Within HSE06, Ir at the Si position (Ir_Si) in amorphous Si4N2O5 (mean over sites) (remark: this method missed its lab check in oxides; a learned potential made the glass; HSE06 spreads holes too much in silica) is found to have a vertical defect level above Ev, charge state -2 to -1 of 3.08 eV and an energy separation from the vertical -2 → -1 level up to the conduction band edge of 2.37 eV.